First-principles data

Compound, Space group, Method, Remark, Result
orthorhombic As₃Ga₆P₂Sb, No. 25, r²SCAN, -, unit cell volume 273.4 Å³; number of formula units Z 1; volume per atom 22.79 Å³
rhombohedral Cl₆InLi₂Rb, No. 148, r2SCAN+D3(BJ)-ATM, -, "unit cell volume (hexagonal axes, 30 atoms) 821.8 Å³"
triclinic Cu₂In₂S₅Zn, No. 1, r²SCAN, -, unit cell volume (Z = 2) 418.2 Å³
monoclinic Bi₃La₆PSe₂, No. 12, r2SCAN+SOC, -, unit cell volume 776.2 Å³; number of formula units Z 2
monoclinic MoNb₂Se₈V, No. 6, GGA-PBEsol, doubtful, unit cell volume (12 atoms) 237.7 Å³
ScInN2, C2/m, PET-MAD-S 1.6 (machine-learned potential), -, unit cell volume (16 atoms) 191.0 Å³
MgPbS2, Pmmn, GGA-PBEsol, -, unit cell volume (Z = 2) 173.9 Å³
tetragonal Ag₂Au₂La, No. 139, PET-OMat-S (machine-learned potential), -, unit cell volume (10 atoms) 225.9 Å³; volume per atom 22.59 Å³
orthorhombic ordered ScCu₂Al₀.₅Ga₂.₅, No. 65, r²SCAN, -, unit cell volume 367.9 Å³; number of atoms in the cell 24
tetragonal Ni₃Sb, No. 139, GGA-PBEsol, -, unit cell volume (Z = 2) 99.41 Å³; volume per atom 12.43 Å³
trigonal Al₂C₃N₃Ti₈, No. 164, GGA-PBEsol, -, unit cell volume (16 atoms) 183.8 Å³; volume per atom 11.49 Å³
MgZn5Se4Te2, P31m, GGA-PBEsol, -, unit cell volume (Z = 1) 297.7 Å³
cubic AuW, No. 221, LDA, -, unit cell volume 32.17 Å³; number of atoms in the cell 2
SeOBrCl3, P1, optB86b-vdW, -, unit cell volume (6 atoms) 159.8 Å³
tetragonal HSb₂Zr₄, No. 107, r²SCAN, -, unit cell volume 275.0 Å³; number of atoms in the cell 14
antifluorite K₂O, -, r2SCAN+rVV10, -, unit cell volume 252.8 Å³; number of formula units Z 4; volume per atom 21.07 Å³
monoclinic Cd₂SSeTeZn, No. 9, PET-MAD-S 1.6 (machine-learned potential), -, unit cell volume (Z = 4) 655.1 Å³
hexagonal Br₂INa, No. 194, MACE-MPA-0 (machine-learned potential), -, unit cell volume 324.5 Å³; number of atoms in the cell 8; volume per atom 40.57 Å³
monoclinic HSiSr₂, No. 11, r²SCAN, -, unit cell volume (Z = 4) 408.0 Å³
orthorhombic CsO₃TiTl, No. 63, r²SCAN, -, unit cell volume 485.8 Å³; number of formula units Z 4; volume per atom 20.24 Å³
tetragonal O₄TiZr, No. 115, optB86b-vdW, -, unit cell volume 63.51 Å³; number of formula units Z 1; volume per atom 10.58 Å³
triclinic Br₄I₂InRb₂Sc, No. 2, GGA-PBEsol, -, unit cell volume (Z = 1) 378.4 Å³
Pb2MgS2Se, P-3m1, r²SCAN, -, unit cell volume 146.8 Å³; number of formula units Z 1
monoclinic As₇Cs₃, No. 11, r2SCAN+rVV10, -, unit cell volume (20 atoms) 752.4 Å³; volume per atom 37.62 Å³